DFT results

According to vdW-DF-cx, MnPd9Au2 in P4/mmm (remark: another spin order may be lower) has a total spin moment of 5.17 μB per formula unit.
According to r²SCAN, U2Co6Al19 in C2/m has a total spin moment of 0.00 μB per formula unit.